Simulation summary

RbScZnCl6 (P312, no. 149) by PBEsol (remark: doubtful) → CBM effective mass 1.70 m0
BiZnInS4 (Imma, no. 74) by r2SCAN + spin-orbit coupling (remark: The undoped crystal's own electrons and holes change the coefficient by 10 μV/K or more up to 10¹⁹ per cm³ at 900 K, and the second set's often at heavier doping and lower temperature too. Those values hang on the gap, and on giving electrons and holes the same relaxation time. r2SCAN usually makes a gap too narrow. HSE06 gives these bands a gap of 1.20 eV) → intrinsic S at T = 600 K (DOS scattering model) -652 uV/K, intrinsic S at T = 900 K (DOS scattering model) -427 uV/K
CrAm3N5 (I4/mcm, no. 140) by r²SCAN → first-neighbor distance r(Cr–N) 1.74 Å, first-neighbor distance r(Am–N) 2.33 Å
K5Cd3F12 (P-62m, no. 189) by r²SCAN → calculated band gap E_g 0.00 eV
Pd2Al (Fm-3m), (210) surface by PBEsol → surface formation energy 1.48 J/m²
BaGdCl5 (C2/c, no. 15) by HSE06 → electronic part of the relative permittivity (ε_el) 3.39, refractive index 1.84, double refraction 0.034, normal-incidence reflectivity from ε_∞ 0.087, clamped-ion polarisability 18.9 Å³ per formula unit
NH4RbBr2 (I41/amd, no. 141) by r²SCAN → in-plane (ab) electron effective mass 0.40 m0, electron mass parallel to the c-axis 0.39 m0
V2O5 (divanadium pentoxide) (Cc, no. 9), Ti on the vanadium site (Ti_V), Wyckoff position 4a (0.2, 0.27, 0.71) by r2SCAN with HSE06 band edges (remark: further charges may be stable) → unpaired electron count at charge +2 1, unpaired electron count at charge -1 0.00
CaIn2Pb (P4/mmm, no. 123) by PBEsol → θ_D from elastic constants 177.3 K
Ta4WCr (P4/mmm, no. 123) by r2SCAN-L → DOS near E_F (about ±0.2 eV) 1.070 states/eV per atom
AgBiSCl2 (Cmcm, no. 63), S vacancy defect (Vac_S) by HSE06 (remark: further charges may be stable) → E(0/+2) - E_VBM 1.29 eV, E_CBM - E(0/+2) 0.67 eV, E(-2/0) - E_VBM 1.37 eV, E_CBM - E(-2/0) 0.59 eV
GdTe2 (gadolinium ditelluride) (P4/nmm, no. 129), ε_[001] = +1%, uniaxial by mBEEF → spin polarization P close to the Fermi level -10.74 %, maximum site-projected spin moment 6.844 Bohr magnetons
KGdAuSe3 (Cmcm, no. 63) by r2SCAN+rVV10 → density ρ 6.48 g/cm3
La3BiO7 (Cmcm, no. 63) by r²SCAN → maximum directional lattice thermal conductivity at 300 K from the Boltzmann transport equation with r2SCAN 4.10 W m⁻¹ K⁻¹
RbIO2F2 (rubidium difluoroiodate) (Pca21, no. 29) by r2SCAN + spin-orbit coupling → valence-band spin splitting 27 meV, CB spin splitting 8 meV, linear spin-splitting coefficient of the conduction band 0.14 eV Å
CuP2O6 (cupric metaphosphate) (C2/c, no. 15) by r²SCAN → Cu root mean square displacement (1D RMSD) at 298 K 0.091 Å, P root mean square displacement (1D RMSD) at 298 K 0.082 Å, O root mean square displacement (1D RMSD) at 298 K 0.116 Å